Simulation summary

## orthorhombic InAu3Ag4 (#71)
r²SCAN results
cell volume: 285.8 Å³
number of atoms in the cell: 16

## orthorhombic CdEuGeS4 (#40)
AM05 results
cell volume: 650.4 Å³
number of formula units Z: 4

## cubic IrBi2 (#225)
r²SCAN results
cell volume (12 atoms): 300.7 Å³

## UPd2Al3 (P6/mmm)
r²SCAN results
cell volume (Z = 1): 106.0 Å³

## tetragonal Ag5Y4Sr (#123)
r²SCAN results
cell volume: 248.0 Å³
number of formula units Z: 1

## triclinic K2Mn(SO4)2·2H2O (#2)
r²SCANh results
cell volume: 447.6 Å³
number of formula units Z: 2

## hexagonal CdAl3Ti12P2 (#174)
r²SCAN results
cell volume: 296.4 Å³
number of formula units Z: 1

## tetragonal Al2LuYO6 (#121)
MACE-MPA-0+D3(BJ) (machine-learned potential) results
cell volume (20 atoms): 197.9 Å³
volume per atom: 9.893 Å³

## tetragonal Al3Cu2Pt (#123)
r²SCAN results
cell volume (6 atoms): 81.05 Å³

## trigonal Sn2AgCo9 (#164)
HSE06 results
remark: doubtful
cell volume: 167.6 Å³
number of atoms in the cell: 12

## trigonal MoW3S2Se6 (#156)
PET-OMAD-S+D3(BJ) (machine-learned potential) results
cell volume (12 atoms): 218.1 Å³

## tetragonal PdNiBaP4 (#119)
PET-OMat-S (machine-learned potential) results
cell volume (14 atoms): 265.8 Å³

## rhombohedral ordered Hf0.75Zr0.25O2 (#166)
MACE-MPA-0+D3(BJ) (machine-learned potential) results
cell volume (hexagonal axes): 390.7 Å³
number of atoms in the cell: 36

## Na2MnSnS4 (I-4)
HSE06 results
remark: doubtful: it relaxed to a cell whose proportions differ from the given one's by over 8%
cell volume (16 atoms): 415.7 Å³
volume per atom: 25.98 Å³

## La2AlBr3 (P-3m1)
r²SCAN results
cell volume: 401.6 Å³
number of atoms in the cell: 12

## cubic CdY (#221)
r²SCAN results
cell volume: 52.22 Å³
number of formula units Z: 1
volume per atom: 26.11 Å³

## vacancy-ordered double perovskite rubidium hexabromostannate (#225)
optB88-vdW results
cell volume: 1211 Å³
number of formula units Z: 4
volume per atom: 33.64 Å³

## Ni6CuIn3Au2 (Pmm2)
PET-OMat-S (machine-learned potential) results
cell volume: 196.9 Å³
number of atoms in the cell: 12

## orthorhombic MnNb2Hf (#71)
r²SCAN results
cell volume: 135.1 Å³
number of atoms in the cell: 8
volume per atom: 16.89 Å³

## orthorhombic Sn8PtPd (#21)
PET-OMat-S (machine-learned potential) results
cell volume (Z = 2): 497.8 Å³

## beta-AgI (P63mc)
GFN1-xTB (tight binding) results
cell volume: 143.9 Å³
number of atoms in the cell: 4
volume per atom: 35.98 Å³

## monoclinic Sn2Ga2Y3 (#12)
r²SCAN+D3(BJ) results
cell volume: 341.0 Å³
number of atoms in the cell: 14

## trigonal Hf2NbC2N (#156)
PBEsol results
cell volume: 69.42 Å³
number of formula units Z: 1
volume per atom: 11.57 Å³

## tetragonal Ga2FeLaO6 (#121)
MACE-MPA-0 (machine-learned potential) results
cell volume: 226.9 Å³
number of atoms in the cell: 20

## tetragonal VY2AsO8 (#82)
AM05 results
cell volume (Z = 2): 281.3 Å³

## V2Se5 (I4/mmm)
PET-OMAD-S (machine-learned potential) results
cell volume (Z = 2): 464.3 Å³

## W2Mo2S3Se5 (Cm)
r²SCAN+D3(BJ) results
cell volume: 468.1 Å³
number of formula units Z: 2

## Rb3Na5Ti4O12 (P2)
r²SCAN+rVV10 results
cell volume: 344.4 Å³
number of formula units Z: 1

## tetragonal Al3PSb2 (#119)
r²SCAN results
cell volume: 314.7 Å³
number of formula units Z: 2
volume per atom: 26.23 Å³

## Ba2AuIn3 (Cm)
MS0 results
cell volume: 366.1 Å³
number of formula units Z: 2

## tetragonal Nb2Ta2HfN5 (#107)
MACE-MPA-0 (machine-learned potential) results
cell volume: 223.1 Å³
number of atoms in the cell: 20

## rhombohedral CdPbF4 (#166)
SevenNet-0 (machine-learned potential) results
cell volume (hexagonal axes, Z = 3): 282.7 Å³